Computed values

Formula, Space group, Method, Remark, Net magnetic moment [μB per formula unit]
rock-salt EuS, -, RPBE, -, 7.0
CsKAu2S2, Amm2, r2SCAN+rVV10, -, 0.00
HfVI6, P-31m, HSE06+D3(BJ), not the ground state, 3.00
NaAsN2, I-42d, DFT (r2SCAN), -, 0.00
KAc2SbTe2, P-3m1, r2SCAN+rVV10, -, 0.00
AuTaTe3, Cmcm, DFT (PBE), -, 0.00
MoO2, Fm-3m, DFT (PBEsol), -, 2.00
TaMo2C2, P21/c, DFT (r2SCAN), -, 0.00
Cs2KTlW2S8, Pmc21, HSE06+D3, -, 0.00
TaMn4Al3, P4/mmm, SOGGA, another spin order may be lower, 7.25
V2CrW3Pt6, C2/m, DFT (PBEsol), not the ground state, 1.06
U2Rh2Ga, P4/mbm, DFT (PBEsol), another spin order may be lower, 2.28